Calculations on Co$_{3}$Ga$_{2}$ in P4/mmm, #123 with HSE06 (remark: doubtful: the cells may be in different spin or electronic states, so their differences needn't come from the stated change) yield a total magnetic moment of 3.73 μB per formula unit.

With r2SCAN, we obtain for Ba$_{2}$BiF in C2/c, #15 a total magnetic moment of 0.00 μB per formula unit.

With r2SCAN, we obtain for K$_{5}$TlO$_{4}$ in Pmmn, #59 a total magnetic moment of 0.00 μB per formula unit.

Calculations on VTeF$_{2}$ in P2/c, #13 with r2SCAN+U+rVV10 yield a total magnetic moment of 0.00 μB per formula unit.

With r2SCAN+rVV10, we obtain for B$_{4}$O$_{5}$Cl$_{2}$ in C2, #5 a total magnetic moment of 0.00 μB per formula unit.

With r2SCAN, we obtain for Ti$_{9}$Co$_{8}$Sn$_{3}$C$_{6}$ in P4/mmm, #123 (remark: the magnetic order is undecided) a total magnetic moment of 0.00 μB per formula unit.

Calculations on Zr5Pb3C in P63/mcm with PBE yield a total magnetic moment of 0.00 μB per formula unit.

Calculations on BaMg$_{4}$Si$_{3}$ in P4/mmm, #123 with PBE yield a total magnetic moment of 0.00 μB per formula unit.

Calculations on La2CuGaO6 in P21/c with r2SCAN yield a total magnetic moment of 0.00 μB per formula unit.

Calculations on FrAlSiO$_{4}$ in F$\bar{4}$3m, #216 with HSE06 yield a total magnetic moment of 0.00 μB per formula unit.

Calculations on Ni13As2 in P-1 with r2SCAN yield a total magnetic moment of 6.66 μB per formula unit.

Calculations on SrCaZrRuO6 in I-4 with PBEsol (remark: another spin order may be lower) yield a total magnetic moment of 2.0 μB per formula unit.

With PBEsol+U+SOC, we obtain for CsRbCdNiF$_{6}$ in F$\bar{4}$3m, #216 (remark: not the ground state) a total magnetic moment of 2.00 μB per formula unit.

Calculations on CoPd$_{5}$ in Cmmm, #65 with LDA yield a total magnetic moment of 3.66 μB per formula unit.

With r2SCAN+rVV10, we obtain for RbAuSe in Pmma a total magnetic moment of 0.00 μB per formula unit.

Calculations on Ru$_{3}$Cu$_{2}$ in P$\bar{3}$m1, #164 with LDA yield a total magnetic moment of 0.27 μB per formula unit.